Computed values

## antiferroelectric NaCN
r2SCAN meta-GGA results
me* (DOS): 8.5 mₑ
conduction band effective density of states Nc at room temperature: 6.3e+20 per cm³
CB1–CB2 separation: 0.00 eV
hole mass: 3.1 mₑ
density-of-states mass md* for holes: 5.2 mₑ
VB effective density of states at room temperature: 3e+20 per cm³

## K2Cu2NpTe4 [#12]
r²SCAN+rVV10 results
me* (DOS): 5.4 mₑ
conduction band effective density of states Nc at room temperature: 3.1e+20 per cm³
energy separation to the next conduction band of the same spin: 0.02 eV
hole mass: 0.92 mₑ
density-of-states mass md* for holes: 3.2 mₑ
VB effective density of states at room temperature: 1.4e+20 per cm³

## C16H18Cu3N2O18P4 [P-1]
r²SCAN+rVV10 results
me* (DOS): 17 mₑ
conduction band effective density of states Nc at room temperature: 1.8e+21 per cm³
energy separation to the next conduction band of the same spin: 0.00 eV
density-of-states mass md* for holes: 19 mₑ
VB effective density of states at room temperature: 2.1e+21 per cm³
splitting between the top valence band and the next same-spin band: 0.00 eV

## CuAu2F6 [#15]
r2SCAN meta-GGA results
me* (DOS): 10 mₑ
conduction band effective density of states Nc at room temperature: 8e+20 per cm³
energy separation to the next conduction band of the same spin: 0.14 eV
hole mass: 10 mₑ
density-of-states mass md* for holes: 13 mₑ
VB effective density of states at room temperature: 1.1e+21 per cm³

## BaPt2S3 [#92]
r2SCAN meta-GGA results
me* (DOS): 4.4 mₑ
conduction band effective density of states Nc at room temperature: 2.3e+20 per cm³
CB1–CB2 separation: 0.00 eV
hole mass: 1.3 mₑ
density-of-states mass md* for holes: 1.2 mₑ
VB effective density of states at room temperature: 3.3e+19 per cm³

## AgCuZrTe3 [#12]
r²SCAN+rVV10 results
me* (DOS): 2.3 mₑ
conduction band effective density of states Nc at room temperature: 8.5e+19 per cm³
CB1–CB2 separation: 0.21 eV
hole mass: 0.40 mₑ
density-of-states mass md* for holes: 0.63 mₑ
VB effective density of states at room temperature: 1.2e+19 per cm³

## Ba2ZnS3 [#62]
r²SCAN+rVV10 results
me* (DOS): 0.67 mₑ
conduction band effective density of states Nc at room temperature: 1.4e+19 per cm³
CB1–CB2 separation: 0.22 eV
hole mass: 1.5 mₑ
density-of-states mass md* for holes: 1.9 mₑ
VB effective density of states at room temperature: 6.4e+19 per cm³

## Tl2UOF5 [#107]
r²SCAN+rVV10 results
me* (DOS): 38 mₑ
conduction band effective density of states Nc at room temperature: 5.8e+21 per cm³
energy separation to the next conduction band of the same spin: 0.02 eV
hole mass: 42 mₑ
density-of-states mass md* for holes: 15 mₑ
VB effective density of states at room temperature: 1.4e+21 per cm³

## GaAl3Sb4 [P-43m]
r²SCAN+rVV10 results
me* (DOS): 0.13 mₑ
conduction band effective density of states Nc at room temperature: 1.2e+18 per cm³
CB1–CB2 separation: 0.87 eV
hole mass: 0.35 mₑ
density-of-states mass md* for holes: 1.3 mₑ
VB effective density of states at room temperature: 3.6e+19 per cm³

## C11H21NO4 [#4]
r²SCAN+rVV10 results
me* (DOS): 1.6 mₑ
conduction band effective density of states Nc at room temperature: 5e+19 per cm³
CB1–CB2 separation: 0.06 eV
hole mass: 21 mₑ
density-of-states mass md* for holes: 18 mₑ
VB effective density of states at room temperature: 2e+21 per cm³

## K2EuBr4 [#55]
r²SCAN+rVV10 results
me* (DOS): 0.26 mₑ
conduction band effective density of states Nc at room temperature: 3.3e+18 per cm³
energy separation to the next conduction band of the same spin: 0.33 eV
spin splitting between the conduction band edges: 0.20 eV
density-of-states mass md* for holes: 33 mₑ
VB effective density of states at room temperature: 4.8e+21 per cm³

## C6H8MnO4 [#15]
r²SCAN+rVV10 results
me* (DOS): 6.1 mₑ
conduction band effective density of states Nc at room temperature: 3.7e+20 per cm³
energy separation to the next conduction band of the same spin: 0.08 eV
hole mass: 24 mₑ
density-of-states mass md* for holes: 12 mₑ
VB effective density of states at room temperature: 1e+21 per cm³

## BaGeB2S6 [#1]
r2SCAN meta-GGA results
me* (DOS): 3.0 mₑ
conduction band effective density of states Nc at room temperature: 1.3e+20 per cm³
CB1–CB2 separation: 0.31 eV
hole mass: 2.4 mₑ
density-of-states mass md* for holes: 6.2 mₑ
VB effective density of states at room temperature: 3.9e+20 per cm³

## BaRh2(SeO3)4 [#13]
r2SCAN meta-GGA results
me* (DOS): 2.9 mₑ
conduction band effective density of states Nc at room temperature: 1.3e+20 per cm³
CB1–CB2 separation: 0.02 eV
hole mass: 5.7 mₑ
density-of-states mass md* for holes: 9.5 mₑ
VB effective density of states at room temperature: 7.3e+20 per cm³

## Cs2Ca3(SO4)4 [#14]
r2SCAN meta-GGA results
me* (DOS): 0.54 mₑ
conduction band effective density of states Nc at room temperature: 9.9e+18 per cm³
CB1–CB2 separation: 1.00 eV
hole mass: 19 mₑ
density-of-states mass md* for holes: 15 mₑ
VB effective density of states at room temperature: 1.4e+21 per cm³

## MoOCl4 [#2]
r²SCAN+rVV10 results
me* (DOS): 10 mₑ
conduction band effective density of states Nc at room temperature: 8.1e+20 per cm³
CB1–CB2 separation: 0.01 eV
hole mass: 6.7 mₑ
density-of-states mass md* for holes: 9.4 mₑ
VB effective density of states at room temperature: 7.3e+20 per cm³